DFT results

diamond-cubic germanium in Fd-3m, no. 227 was studied in DFT (r2SCAN), where its cell volume V equals 183.1 Å³, its number of atoms in the cell equals 8 and its volume per atom equals 22.89 Å³.

Within hybrid DFT (HSE06), Sr2FeSbO6 in C2/m, no. 12 is found to have a cell volume V of 247.8 Å³ and a number of atoms in the cell of 20.

β-Y2Si2O7 in C2/m was studied in MACE-MPA-0 (machine-learned potential), where its cell volume V equals 296.0 Å³ and its number of formula units Z equals 2.

Al6P3SbAs2 in Cm, no. 8 was studied in GFN1-xTB (tight binding), where its cell volume V equals 525.8 Å³ and its number of atoms in the cell equals 24.

Within DFT (LDA), chalcopyrite CuBS2 is found to have a cell volume V of 215.7 Å³ and a number of formula units Z of 4.

Within DFT (r2SCAN), Pd3Pt5Au4 in Pmmm, no. 47 is found to have a cell volume V (Z = 1) of 190.7 Å³ and a volume per atom of 15.89 Å³.

AlWO4 in C2/m, no. 12 was studied in DFT (r2SCAN), where its cell volume V (24 atoms) equals 237.6 Å³.

SrPdAs in Cmcm was studied in DFT (r2SCAN), where its cell volume V (Z = 4) equals 284.7 Å³ and its volume per atom equals 23.73 Å³.

Sc4MnRu in Pmmn, no. 59 was studied in PET-OMat-S (machine-learned potential), where its cell volume V (12 atoms) equals 234.3 Å³.

Ni12IrPt3 in P4/mmm, no. 123 was studied in DFT (r2SCAN), where its cell volume V (16 atoms) equals 189.4 Å³.

TiTaNbMo3 in Cmm2 was studied in r²SCAN+rVV10, where its cell volume V (12 atoms) equals 195.3 Å³ and its volume per atom equals 16.27 Å³.

ZrTi4Co in P4/mmm was studied in EAM (force field) (remark: doubtful: it relaxed to a cell whose proportions differ from the given one's by over 8%), where its cell volume V (6 atoms) equals 104.5 Å³.